Computed values

ZnAlGaSeTe3 in P1; PBEsol+D3(BJ); volume of the unit cell (Z = 1) 188.1 Å³
K2Si2O5 in Cc; BEEF-vdW; unit-cell volume (Z = 12) 1731 Å³
OsO4 in C2/c; BLYP (remark: it relaxed far from the starting structure); cell volume 1446 Å³; number of atoms in the cell 20
Zr4N in Pm-3m, No. 221; r2SCAN meta-GGA; volume of the unit cell 94.95 Å³; number of formula units Z 1
La3Ir2Ge4 in C2/m, No. 12; r2SCAN meta-GGA; volume of the conventional unit cell 414.0 Å³; number of formula units Z 2
CaLaCuGa in F-43m, No. 216; PET-MAD-S 1.6 (machine-learned potential); unit-cell volume 389.2 Å³; number of atoms in the cell 16; volume per atom 24.32 Å³
Ga4PAs2Sb in Cm, No. 8; PET-OMAD-S (machine-learned potential); volume of the unit cell 373.7 Å³; number of formula units Z 2; volume per atom 23.35 Å³
RbNa3Li4O4 in Pm, No. 6; SevenNet-0 (machine-learned potential); volume of the unit cell (12 atoms) 164.0 Å³
ZrGe2SiO8 in Pmmm, No. 47; r2SCAN meta-GGA; cell volume V 119.4 Å³; number of atoms in the cell 12; volume per atom 9.947 Å³
PtCu3 in Pm-3m; MACE-MPA-0 (machine-learned potential); conventional cell volume 51.92 Å³; number of formula units Z 1
Cs4BeSb2 in R-3m, No. 166; DFT (PBEsol); volume of the unit cell (hexagonal axes, 21 atoms) 1014 Å³
Cs3SrBiZrTe3 in P-1, No. 2; r2SCAN meta-GGA; unit cell volume 872.8 Å³; number of formula units Z 2; volume per atom 48.49 Å³
Nb5V in C2/m, No. 12; r2SCAN meta-GGA; cell volume V 209.5 Å³; number of formula units Z 2
ScPd3H in Pm-3m, No. 221; r2SCAN+rVV10; unit cell volume (Z = 1) 64.30 Å³; volume per atom 12.86 Å³
Sr21Eu2O24 in P2/m; r2SCAN meta-GGA; volume of the unit cell (Z = 1) 814.0 Å³
GaAl2As3 in P3m1, No. 156; GFN1-xTB (tight binding); conventional cell volume 134.6 Å³; number of formula units Z 1